First-principles data

* Ag2HgGeTeS3 in Cm, Te vacancy: r2SCAN+rVV10 with HSE06 band edges charge-state transition level (0/2-) referenced to the VBM 0.70 eV, charge-state transition level (0/2-) under the CBM 0.10 eV
* grossite CaAl4O7, interstitial hydrogen atom: r2SCAN with HSE06 band edges charge-state transition level (+/-) referenced to the VBM 3.96 eV, charge-state transition level (+/-) under the CBM 1.86 eV
* CaGa2S4 in Fddd, S on Ga's site, site 32h at 0.12 0.26 0.75: r2SCAN with HSE06 band edges charge-state transition level (2-/3-) referenced to the VBM 2.56 eV, charge-state transition level (2-/3-) under the CBM 1.39 eV
* T2-MgAl2C2 in P-3m1, Al vacancy: DFT-HSE06 charge-state transition level (2-/3-) referenced to the VBM 0.87 eV, charge-state transition level (2-/3-) under the CBM 1.62 eV
* double perovskite Ba2MgWO6 in Fm-3m, tungsten on the magnesium site: DFT-HSE06 charge-state transition level (4+/3+) referenced to the VBM 3.40 eV, charge-state transition level (4+/3+) under the CBM 0.92 eV, charge-state transition level (3+/+) referenced to the VBM 3.55 eV, charge-state transition level (3+/+) under the CBM 0.77 eV
* ordered Cd0.75Zn0.25O in Pmn2_1, cadmium vacancy, site 2a at 0 0.16 0: DFT-HSE06 (remark: further charges may be stable) charge-state transition level (2+/-) referenced to the VBM 0.75 eV, charge-state transition level (2+/-) under the CBM 0.55 eV, charge-state transition level (-/2-) referenced to the VBM 0.90 eV, charge-state transition level (-/2-) under the CBM 0.40 eV
* amorphous Si3N4, interstitial Mg, mean over sites: DFT-r2SCAN (remark: the same calculation in HSE06 failed its lab check in oxides; a learned potential made the glass) charge-state transition level (2+/+) referenced to the VBM 1.56 eV, charge-state transition level (+/0) referenced to the VBM 1.86 eV, charge-state transition level (2+/0) referenced to the VBM 1.71 eV
* α-quartz SiO2, complex formed by carbon incorporated on the oxygen sublattice and zirconium incorporated on the silicon sublattice: PBE0 (remark: C_O–Zr_Si(+3) has rearranged away from the named sites; C_O–Zr_Si(+3) may not be converged; C_O–Zr_Si(+2) may not be converged) charge-state transition level (3+/2+) referenced to the VBM 1.49 eV